Calculated properties

Compound & Symmetry & Method & Unit cell volume [Å³] & Number of formula units Z \\
\hline
titanium diselenide & #186 & DFT-LDA & 121.4 & 2 \\